DFT results

Compound, Symmetry, Case, Functional, Remark, Result
SrZnCr(PO4)2(-111) surface, No. 2, "outermost layer Zn (out of ZnO), subsurface O (out of ZnO) and O, from the bulk band edges", hybrid DFT (HSE06), -, surface ionisation energy 5.32 eV
half-Heusler YNiBi, F-43m, "(110) surface, ending in YNiBi over YNiBi, from the bulk band edges", DFT (r2SCAN), -, surface ionisation energy 3.60 eV
Te2As2S, No. 166, "2D form, 3-layer", vdW-DF-cx, -, surface ionisation energy 4.87 eV
Cu2InGaTe2Se2(11-1) surface, No. 5, "outermost layer Se, subsurface Ga, from the bulk band edges", hybrid DFT (HSE06), -, surface ionisation energy 5.42 eV
Sr3Sc2O6(103) surface, No. 139, "outermost layer Sr, subsurface 2 O, from the bulk band edges", DFT (r2SCAN), -, surface ionisation energy 3.46 eV
IrV3O9(100) surface, No. 15, "outermost layer a half-occupied layer of Ir, subsurface O, from the bulk band edges", hybrid DFT (HSE06), -, surface ionisation energy 7.27 eV
NaHf2N3(010) surface, No. 70, -, DFT (r2SCAN), -, surface ionisation energy 3.86 eV
elpasolite Rb2KInF6(100) surface, -, -, DFT (r2SCAN), -, surface ionisation energy 6.88 eV
hexagonal Li3P, P63/mmc, "(10-10) surface, ending in half a plane of Li over Li2P, from the bulk band edges", hybrid DFT (HSE06), -, surface ionisation energy 3.28 eV
C8H8Cu2N8(011) surface, No. 14, "outermost layer N, subsurface N2H, from the bulk band edges", hybrid DFT (HSE06), -, surface ionisation energy 6.56 eV
CsTmSiS4(011) surface, No. 19, "outermost layer S (out of 3 S), subsurface a half-occupied layer of Tm, S, Si, 2 S (out of 3 S) and Cs, from the bulk band edges", r²SCAN+rVV10, 4f levels left out, surface ionisation energy 6.04 eV
PtGaTaO6(110) surface, No. 102, "outermost layer 3 O, subsurface Pt2Ga2Ta2O6, from the bulk band edges", DFT (r2SCAN), -, surface ionisation energy 7.36 eV
CaCo2F6, P-31m, "(10-11) surface, ending in F over F and Co, from the bulk band edges", r²SCAN+U, -, surface ionisation energy 6.91 eV
NdPS, Pnma, "(001) surface, ending in S over S and Nd, from the bulk band edges", hybrid DFT (HSE06), 4f levels left out, surface ionisation energy 5.70 eV
GaAlSeS, -, "sheet, two layers, parallel, Se over Se", HSE06+D3, doubtful, ionisation energy 5.52 eV
LaCuMgFeO6(010) surface, No. 7, "outermost layer O, subsurface O and La, from the bulk band edges", hybrid DFT (HSE06), -, surface ionisation energy 6.83 eV
Co2V2O7(010) surface, No. 12, slab thickness = 8.5 Å, DFT (r2SCAN), doubtful: the cell isn't fully relaxed, surface ionisation energy 6.00 eV
NaSrBO3, P21/c, "(001) surface, ending in Na over O, from the bulk band edges", DFT (r2SCAN), -, surface ionisation energy 4.33 eV
CsYZnTe3, Cmcm, (010) surface, r²SCAN+rVV10, -, surface ionisation energy 2.90 eV
Ca2FeN2(001) surface, No. 12, "outermost layer Fe, subsurface N, from the bulk band edges", hybrid DFT (HSE06), -, surface ionisation energy 3.45 eV
InAl2NAs2(11-20) surface, No. 156, slab thickness = 9.6 Å, TASK, -, surface ionisation energy 5.44 eV
YZnPS, No. 166, "2D form, 2-layer", rVV10, -, surface ionisation energy 6.29 eV
Sr3GdRhO6(11-20) surface, No. 167, -, DFT (r2SCAN), -, surface ionisation energy 2.80 eV
AsSBr, P21/m, "sheet, 1 layer", HSE06+D3, -, surface ionisation energy 6.74 eV
Cd2Si2AsP3(11-1) surface, No. 5, "outermost layer P, subsurface CdSi, from the bulk band edges", DFT (r2SCAN), -, surface ionisation energy 5.42 eV
La(SO4)Cl(11-2) surface, No. 14, "outermost layer O, subsurface O, from the bulk band edges", DFT (r2SCAN), -, surface ionisation energy 8.17 eV
NiAs2O6(10-11) surface, No. 162, "outermost layer O, subsurface O and As, from the bulk band edges", hybrid DFT (HSE06), -, surface ionisation energy 9.18 eV
Sr5Al2As6(010) surface, No. 55, "outermost layer a half-occupied layer of Sr, subsurface Sr and As, from the bulk band edges", hybrid DFT (HSE06), -, surface ionisation energy 2.67 eV
SiTe2(001) surface, No. 122, "outermost layer 2 Te, subsurface Si, from the bulk band edges", hybrid DFT (HSE06), -, surface ionisation energy 5.62 eV
C10H8O6Zn, C2/c, "(010) surface, ending in 2 H over 2 O, from the bulk band edges", hybrid DFT (HSE06), -, surface ionisation energy 6.46 eV
Mn(PO4)F(10-1) surface, No. 2, "outermost layer O, subsurface PO, from the bulk band edges", r²SCAN+U, -, surface ionisation energy 8.36 eV
beta-Sn2P2O7(001) surface, -, "outermost layer Sn, subsurface O, from the bulk band edges", DFT (r2SCAN), -, surface ionisation energy 6.48 eV